r2SCAN+U run on K5Co3O8 (space group P1) finished: unit cell volume (Z = 1) = 259.2 Å³
r²SCAN run on MnFe2VO6 (space group R3) finished: unit cell volume (hexagonal axes, Z = 6) = 600.6 Å³, volume per atom = 10.01 Å³
r²SCAN run on K3Np4O12 (space group P4mm) finished: volume of the unit cell (19 atoms) = 304.6 Å³, volume per atom = 16.03 Å³
r²SCAN run on Zr2GeSiSbTe (space group Pmm2) finished: conventional cell volume = 126.5 Å³, number of formula units Z = 1
PBEsol run on AlBP2 (space group P-4m2) finished: conventional cell volume (4 atoms) = 62.81 Å³
SevenNet-0 (machine-learned potential) run on BaSbO3 (space group C2/m) finished: cell volume V = 314.3 Å³, number of formula units Z = 4
rev-vdW-DF2 run on Mg2Pt3As (space group R-3m) finished: unit cell volume (hexagonal axes, Z = 3) = 305.6 Å³
rev-vdW-DF2 run on In2PCl (space group P-6m2) finished: conventional cell volume (Z = 2) = 270.1 Å³